First-principles data

Nb₈C₃N₂ in C2/m, #12 by r2SCAN meta-GGA -> Nb 4d orbital occupancy per atom 3.9, occupied Nb 4d band center relative to the Fermi level -3.09 eV, C 2p orbital occupancy per atom 3.2, occupied C 2p band center relative to the Fermi level -4.45 eV, N 2p orbital occupancy per atom 4.0, occupied N 2p band center relative to the Fermi level -5.88 eV
LiNbO₃ glass by r2SCAN+rVV10 (remark: a learned potential made the glass) -> material density 3.89 g/cc
MnLi₃O₄ in Pmn2₁, #31, temperature: 300 K by r2SCAN+U -> lattice contribution to the thermal conductivity parallel to a 15 W/(m K), b-axis lattice thermal conductivity 12 W/(m K), lattice thermal conductivity along the c axis 19 W/(m K)
CdPb₃Se₂Te₂ in R3m, #160 by GFN1-xTB (tight binding) -> softest optical mode frequency at q = 0 (negative if unstable) 47.41 cm⁻¹
Al4As2O9 in Pbam by Boltzmann equation in r2SCAN -> relative coherence contribution to the lattice thermal conductivity at 300 K (BTE, r2SCAN) 3.11 %, highest-to-lowest directional ratio of lattice thermal conductivity κl at 300 K obtained by solving the BTE with r2SCAN force constants 1.69, minimum over directions of the r2SCAN lattice thermal conductivity (LTC) at 300 K 12.7 W/(m K), average relative linewidth ⟨Γ/ω⟩ at 300 K from the r2SCAN phonon Boltzmann equation 0.81 %, r2SCAN BTE lattice thermal conductivity at 300 K, averaged over x, y and z 16.72 W/(m K)
In₃AuSc₄ in P4/mmm, #123 by r2SCAN meta-GGA -> worst-axis ρ0λ 19.2 ×10⁻¹⁶ Ω m²
RhIr₃ (100) in I4/mmm, #139, film thickness 3.8 Å by BLYP (remark: doubtful: it includes the strain energy of another functional's geometry) -> specific surface energy 2.27 J/m2
Zn₃Au₄Mg in P4/mmm, #123 by r2SCAN meta-GGA (remark: metallic, and in good metals electrons carry most of the heat) -> κel at 300 K from the Wiedemann–Franz relation 69 W/(m K), bulk modulus divided by modulus of rigidity 4.92, longitudinal sound velocity 3.44 km s⁻¹, transverse elastic wave velocity vt 1.38 km s⁻¹, Debye-averaged speed of sound 1.56 km s⁻¹, Debye characteristic temperature 184 K, κ_min 0.54 W/(m K)
W₂KCs₃S₈ in P3̄m1, #164 by r2SCAN+rVV10 shifted to the HSE06 gap -> RI (long-wavelength limit) 2.13, clamped-ion dielectric permittivity ε(∞) 4.52, index of refraction at 589 nm 2.29, optical birefringence (λ → ∞) 0.043, double refraction for 589 nm light 0.043, Vd 7.7
Mo₂Sc₃Si₃ in P6₃/mcm, #193 by r2SCAN meta-GGA -> unscreened plasma frequency 2.10 eV, √⟨v_F²⟩ 2.49 ×10⁵ m/s, ρλ 35.4 ×10⁻¹⁶ Ω m², plasma frequency along the direction where it is lowest 1.92 eV, maximum plasma frequency 2.43 eV, figure of merit ρλ along the optimal transport axis 28.9 ×10⁻¹⁶ Ω m²
Pd₂Zr₂Hf₂AgMg in P4mm, #99, superlattice period 1 + 1 by PET-MAD-S 1.6 (machine-learned potential) -> formation enthalpy -0.38 eV/atom
BaSnSi3O9 in P-6c2, Al on Sn's site by r2SCAN with HSE06 band edges (remark: further charges may be stable) -> emission bandwidth at 300 K for electron capture by a center of charge 0 0.81 eV
CuNO3 in R-3c by r2SCAN meta-GGA -> D_calc 4.21 g/cc, E_hull (compound itself excluded from the hull) 164 meV atom⁻¹, E_coh 3.73 eV/atom
Zn₃Nb₂Ta₄C₃ in C2/c, #15 by r2SCAN meta-GGA -> unscreened plasma frequency 2.41 eV, √⟨v_F²⟩ 3.56 ×10⁵ m/s, ρλ 33.6 ×10⁻¹⁶ Ω m², plasma frequency along the direction where it is lowest 2.35 eV, maximum plasma frequency 2.54 eV, figure of merit ρλ along the optimal transport axis 31.3 ×10⁻¹⁶ Ω m²
ClO₃Sc₄Ge₄F₂₇ in P1, #1 by r2SCAN+rVV10 -> compression modulus 33 GPa
K3NaGe4O6 in R3 by r2SCAN meta-GGA -> shear modulus 21 GPa, Young's modulus 52 GPa
NiMoNb₂ (110) in P4/mmm, #123, film thickness 4.5 Å by vdW-DF-C09 -> D(E) averaged from about 0.2 eV below to about 0.2 eV above EF 0.839 states/eV per atom
ZnTe in F4̄3m, #216, H–Cl complex (Hᵢ–Cl_Te) by HSE06 hybrid DFT (remark: the host may rearrange around Cl_Te–H_i(-2); at or just beyond a band edge in HSE06) -> charge-state transition level (0/2-) referenced to the VBM 2.25 eV, charge-state transition level (0/2-) under the CBM -0.02 eV
Ga₅MoSc₂ in I4mm, #107 by r2SCAN meta-GGA -> Sc 3d contribution to N(EF) in states per eV per Sc atom 0.67, Mo 4d contribution to N(EF) in states per eV per Mo atom 0.81, Ga 4s contribution to N(EF) in states per eV per Ga atom 0.043, Ga 4p contribution to N(EF) in states per eV per Ga atom 0.19
WK₂O₄ in C2/m, #12 by r2SCAN meta-GGA -> formation energy relative to the convex hull 0.0 meV atom⁻¹, E_coh 5.38 eV/atom, D_calc 4.24 g/cc, ΔEf with SOC -2.366 eV/atom; vs lab value: density 4.208 g/cm³ (monoclinic), formation enthalpy -1510.3 kJ/mol
ScHo₃O₆ in R3̄, #148, temperature: 600 K by r2SCAN meta-GGA -> lattice contribution to the thermal conductivity parallel to a 6.0 W/(m K), b-axis lattice thermal conductivity 6.0 W/(m K), lattice thermal conductivity along the c axis 5.3 W/(m K)
Zn₂Sn₄Cd₂O₇N in P1, #1, widely separated impurity pair by optPBE-vdW (remark: doubtful: it includes the strain energy of another functional's geometry) -> pair interaction energy E_int (negative values indicate attraction) 0.159 eV
In₂CuPd₄La in R3̄m, #166 by r2SCAN meta-GGA -> unscreened plasma frequency 4.68 eV, √⟨v_F²⟩ 5.81 ×10⁵ m/s, ρλ 14.3 ×10⁻¹⁶ Ω m², plasma frequency along the direction where it is lowest 3.72 eV, maximum plasma frequency 5.10 eV, figure of merit ρλ along the optimal transport axis 12.0 ×10⁻¹⁶ Ω m²
TaVI6 in P-31m by r2SCAN+U+rVV10 -> effective DOS Nv (T = 300 K) 3.7e+19 cm^-3, separation of the two highest valence bands in the VBM spin channel 1.57 eV, separation of the valence-band edges of the two spin channels 0.85 eV